First-principles data

Formula & Space group & Method & Remark & Total spin moment [μB per formula unit] \\
\hline
trigonal GaCdCrF₆ & #149 & LDA & doubtful: it relaxed to a cell whose proportions differ from the given one's by over 8%; another spin order may be lower & 3.00 \\
RbLiBe2O3 & Cmcm & r2SCAN+rVV10 & - & 0.00 \\